Compound & Space group & Theory & Result \\
\hline
monoclinic SiGe$_{5}$N$_{8}$ & Pm, monoclinic & DFT-PBEsol & cell volume 168.3 Å³; number of atoms in the cell 14 \\
orthorhombic LiCa$_{4}$AgAs$_{2}$Se$_{2}$ & Pmmn, orthorhombic & DFT-HSE06 & unit cell volume 473.4 Å³; number of atoms in the cell 20 \\
RbMo2F7 & I4/mmm & r2SCAN+U & unit-cell volume (Z = 2) 277.4 Å³; volume per atom 13.87 Å³ \\
Sr5GeAs2 & Pnma & DFT-HSE06 & cell volume 1060 Å³; number of atoms in the cell 32 \\
GaTiO3 & Pm-3m & DFT-r2SCAN & unit cell volume (Z = 1) 56.55 Å³ \\
Mg6PbO8 & Fm-3m & r2SCAN-L & volume of the conventional unit cell (Z = 4) 635.9 Å³ \\
trigonal LiTlRuH$_{6}$ & P312, trigonal & DFT-r2SCAN & conventional cell volume 95.17 Å³; number of formula units Z 1; volume per atom 10.57 Å³ \\
orthorhombic LaSn & Cmcm, orthorhombic & DFT-PBE & unit cell volume (Z = 8) 515.8 Å³ \\